Calculated properties

formula, symmetry, theory, result, experiment
InSBr, Pmmn, optB86b-vdW, calculated density 4.76 g/cm³; E_hull (compound itself excluded from the hull) 13 meV per atom, -
PaSb (protactinium antimonide), R-3m, r2SCAN meta-GGA, calculated density 9.72 g/cm³; E_hull (compound itself excluded from the hull) 8 meV per atom; E_coh per atom 5.07 eV per atom; electronic density of states at the Fermi level N(E_F) 0.23 per eV per atom, -
SnGeSe3, Cmc21, r2SCAN+rVV10, calculated density 4.92 g/cm³; E_hull (compound itself excluded from the hull) 70 meV per atom; E_coh per atom 3.43 eV per atom, -
CsPd5TlTe2 (cesium palladium thallium telluride), P-6m2, r2SCAN+rVV10, calculated density 9.15 g/cm³; E_hull (compound itself excluded from the hull) 116 meV per atom; E_coh per atom 3.78 eV per atom; electronic density of states at the Fermi level N(E_F) 0.50 per eV per atom, -
intermetallic NiGa5, I4/mcm, r2SCAN meta-GGA, calculated density 7.16 g/cm³; E_coh per atom 3.29 eV per atom; electronic density of states at the Fermi level N(E_F) 0.21 per eV per atom, -
SrAg6O8 (strontium silver oxide), C2/m, r2SCAN meta-GGA, calculated density 6.38 g/cm³; E_hull (compound itself excluded from the hull) 90 meV per atom; E_coh per atom 3.29 eV per atom; electronic density of states at the Fermi level N(E_F) 0.38 per eV per atom, -
KCuMgSe2, I-4m2, r2SCAN meta-GGA, calculated density 3.99 g/cm³; E_coh per atom 3.41 eV per atom, -
Ge3SbI5, P3m1, r2SCAN+rVV10, calculated density 5.11 g/cm³; E_hull (compound itself excluded from the hull) 51 meV per atom; E_coh per atom 2.69 eV per atom, -
cubic K2ReBr6, -, r2SCAN+rVV10, calculated density 4.51 g/cm³; E_hull (compound itself excluded from the hull) -76 meV per atom; E_coh per atom 3.26 eV per atom, "density = 4.4 g/cm³ (J1_1 type, X-ray density)"
Rb2Ni3Se4, Fmmm, r2SCAN+rVV10, calculated density 5.10 g/cm³; E_hull (compound itself excluded from the hull) -47 meV per atom; E_coh per atom 3.77 eV per atom, -
BaPtGe (barium platinum germanide), P213, r2SCAN meta-GGA, calculated density 8.59 g/cm³; E_coh per atom 4.89 eV per atom; electronic density of states at the Fermi level N(E_F) 0.21 per eV per atom, -
TlMnCl3 (thallium manganese chloride), Pnma, r2SCAN+U, calculated density 4.76 g/cm³; E_hull (compound itself excluded from the hull) -18 meV per atom, "TlMnCl3 (phase not stated): density = 4.856 g/cm³ (298 K, from lattice constants)"
Zr6RuSi2 (zirconium ruthenium silicide), I4/m, r2SCAN meta-GGA, calculated density 6.62 g/cm³; E_hull (compound itself excluded from the hull) 77 meV per atom; E_coh per atom 6.16 eV per atom; electronic density of states at the Fermi level N(E_F) 0.78 per eV per atom, -
CrTiO3 (chromium titanium oxide), C2, r2SCAN+U, calculated density 4.77 g/cm³, -
intermetallic EuPd, Cmcm, r2SCAN meta-GGA, calculated density 8.65 g/cm³; E_coh per atom 3.85 eV per atom; electronic density of states at the Fermi level N(E_F) 0.97 per eV per atom, -
Ra2CrWO6 (radium chromium tungsten oxide), Cmc21, r2SCAN+U+rVV10, calculated density 9.14 g/cm³; E_hull (compound itself excluded from the hull) 4 meV per atom, -
BaSi8 (barium silicide), P-3m1, r2SCAN meta-GGA, calculated density 3.02 g/cm³; E_hull (compound itself excluded from the hull) 72 meV per atom; E_coh per atom 4.46 eV per atom; electronic density of states at the Fermi level N(E_F) 0.07 per eV per atom, -
Li2Se (lithium selenide), Pnma, r2SCAN meta-GGA, calculated density 3.07 g/cm³; E_hull (compound itself excluded from the hull) 55 meV per atom; E_coh per atom 3.27 eV per atom, "Li2Se (Fm-3m): density = 2.91 g/cm³, cohesive energy = 224 kcal/mol (298 K)"
Ru2GeSi, Fm-3m, r2SCAN meta-GGA, calculated density 9.67 g/cm³; E_hull (compound itself excluded from the hull) 60 meV per atom; E_coh per atom 5.68 eV per atom; electronic density of states at the Fermi level N(E_F) 0.14 per eV per atom, -
GdAlBr (gadolinium aluminum bromide), P-3m1, r2SCAN+rVV10, calculated density 5.33 g/cm³; E_hull (compound itself excluded from the hull) 76 meV per atom; E_coh per atom 4.37 eV per atom; electronic density of states at the Fermi level N(E_F) 0.32 per eV per atom, -
intermetallic Mn2Ir, Pnma, r2SCAN meta-GGA, calculated density 12.07 g/cm³; E_hull (compound itself excluded from the hull) -7 meV per atom; E_coh per atom 4.93 eV per atom; electronic density of states at the Fermi level N(E_F) 0.45 per eV per atom, -
Cs2SrSn4, Cmcm, r2SCAN meta-GGA, calculated density 3.99 g/cm³; E_coh per atom 2.69 eV per atom, -
La3Rh2Si3 (lanthanum rhodium silicide), Cmcm, r2SCAN meta-GGA, calculated density 6.55 g/cm³; E_hull (compound itself excluded from the hull) 93 meV per atom; E_coh per atom 5.48 eV per atom; electronic density of states at the Fermi level N(E_F) 0.65 per eV per atom, -
MnF3, Fmmm, r2SCAN+U, calculated density 3.05 g/cm³; E_hull (compound itself excluded from the hull) 136 meV per atom, "MnF3 (triclinic, distorted rhombohedral, P-1): density = 3.66 g/cm³ (powder, X-ray diffraction)"
NaSiAs, P63mc, r2SCAN meta-GGA, calculated density 3.10 g/cm³; E_coh per atom 3.15 eV per atom, -
FeIn2O4(OH), P3m1, r2SCAN meta-GGA, calculated density 5.95 g/cm³; E_hull (compound itself excluded from the hull) 31 meV per atom; E_coh per atom 4.54 eV per atom, -
CaGeSe2, R-3m, r2SCAN meta-GGA, calculated density 4.57 g/cm³; E_hull (compound itself excluded from the hull) 119 meV per atom; E_coh per atom 3.92 eV per atom, -
ThB2C, Pmma, DFT (PBEsol), calculated density 9.14 g/cm³; electronic density of states at the Fermi level N(E_F) 0.20 per eV per atom, -
CoFe4GaO8 (cobalt iron gallium oxide), P21, r2SCAN+U, calculated density 5.37 g/cm³; E_hull (compound itself excluded from the hull) 7 meV per atom, -
TlAgF6 (thallium silver fluoride), R-3, r2SCAN meta-GGA, calculated density 6.13 g/cm³; E_hull (compound itself excluded from the hull) 47 meV per atom; E_coh per atom 2.82 eV per atom, -
Ti2TaCo6Ge3, P-3m1, r2SCAN meta-GGA, calculated density 9.38 g/cm³; E_hull (compound itself excluded from the hull) 37 meV per atom; E_coh per atom 5.19 eV per atom; electronic density of states at the Fermi level N(E_F) 0.13 per eV per atom, -
Nb2GaSb3 (niobium gallium antimonide), P-4m2, DFT (PBEsol), calculated density 8.62 g/cm³; electronic density of states at the Fermi level N(E_F) 0.28 per eV per atom, -